r2SCAN gives Ba2O2SbSe2 (space group No. 139) an interband ε2 (0.5 eV) of 0.00, an interband ε2 (0.75 eV) of 0.00, an interband ε2 (1 eV) of 0.00, an interband ε2 (1.25 eV) of 0.00, an interband ε2 (1.5 eV) of 0.07 and an interband ε2 (2 eV) of 1.7.
r2SCAN predicts that Au3BiCa2 (space group No. 25) has an interband ε2 (0.5 eV) of 12, an interband ε2 (0.75 eV) of 11, an interband ε2 (1 eV) of 9.7, an interband ε2 (1.25 eV) of 14, an interband ε2 (1.5 eV) of 13 and an interband ε2 (2 eV) of 11.